formula & space group & system & method & remark & WF [eV] \\
\hline
SrAu2Ga2Sn & - & (11-20) thin film, approximately 9 Å thick, with Cu on the outermost Au sites & r2SCAN & - & 3.71 \\
Sc2AsS & P4/nmm & (001) surface & r2SCAN & - & 2.58 \\
tetragonal BaPdGe3(0 0 1) surface & No. 107 & half a plane of Ba termination above Ge & r2SCAN & - & 2.23 \\
tetragonal NbZnGa(0 0 1) surface & No. 129 & film thickness 13.6 Å & r2SCAN & - & 4.26 \\
tetragonal Ti4RhAg(1 1 0) surface & No. 123 & film thickness 4.2 Å & HSE06 & - & 3.95 \\
tetragonal LuCr2Ga4(3 0 1) surface & No. 139 & - & r2SCAN & - & 4.01 \\
zirconium monotelluride (ZrTe) & - & (110) thin film, approximately 10 Å thick, with S on the outermost Te sites & PBEsol & - & 3.61 \\
rhombohedral CaNi3(10-11) surface & No. 166 & Ni termination above Ca & r2SCAN & - & 3.16 \\
Cu2MnAl Heusler alloy & Fm-3m & (110) surface, ending in Cu2MnAl over Cu2MnAl & r2SCAN & - & 4.53 \\
tetragonal Y4SbTe3(1 0 0) surface & No. 139 & - & r2SCAN+rVV10 & - & 3.26 \\
tetragonal CaCoGa5(1 1 2) surface & No. 123 & without spin polarization & r2SCAN & - & 3.83 \\
Hf4AsN4Cl2 & R-3m & (0001) surface & r2SCAN+rVV10 & - & 5.85 \\
orthorhombic YSe5(0 2 1) surface & No. 63 & - & r2SCAN+rVV10 & - & 5.70 \\
zinc-blende GeSi & F-43m & (111) surface, ending in Si over Ge & r2SCAN & - & 4.76 \\
cubic CuVO3(2 1 1) surface & No. 204 & O termination above O and O & r2SCAN & - & 5.82 \\
Y2InGe2 & P4/mbm & (210) surface & r2SCAN & - & 3.91 \\
La3Pt4Ga4 & Immm & (011) surface, ending in LaGa over Pt & r2SCAN & - & 2.91 \\
hexagonal Zr5Ge3N(0001) surface & No. 193 & half a plane of Zr2N termination above Zr3Ge3 & r2SCAN & - & 3.16 \\
TlSr2CaCu2O7 & P4/mmm & (112) surface & r2SCAN & - & 4.14 \\
orthorhombic chromium diantimonide (CrSb2) & No. 58 & (0 1 0)-oriented surface, half a plane of Cr termination above Sb & r2SCAN & - & 4.44 \\
orthorhombic FeCoNi4(1 1 0) surface & No. 25 & film thickness 4.0 Å & HISS & doubtful & 4.17 \\
YCoSi2 & P21/m & (013) surface & r2SCAN & - & 3.95 \\
cubic LaCu3O4(1 1 0) surface & No. 223 & - & r2SCAN & - & 5.20 \\
rhombohedral MgLaPt4Al2(11-20) surface & No. 166 & film thickness 4.3 Å & PBEsol & - & 4.17 \\
cubic YCu7O12(1 0 0) surface & No. 204 & YCu3O4 termination above 2 O & r2SCAN & - & 4.90 \\
D022 TaNi3(1 1 0) surface & - & without spin polarization & r2SCAN & - & 4.56 \\
EuAuIn2 & Cmcm & (001) surface, ending in In over EuAu & r2SCAN & - & 3.93 \\
tetragonal NbRuCu(1 1 0) surface & No. 107 & film thickness 11.4 Å & r2SCAN & - & 4.62 \\
trigonal CoCuSb2(01-12) surface & No. 164 & - & r2SCAN & - & 4.71 \\
rhombohedral BaLa2Si2S2(0001) surface & No. 166 & - & r2SCAN & - & 2.37 \\
AlCl3 & - & Zn substituting for Al in a sheet, 1 in 8 & PBEsol & - & 7.71 \\
tetragonal CaHf2Ir2(1 0 0) surface & No. 139 & film thickness 4.4 Å & PBEsol & - & 3.39 \\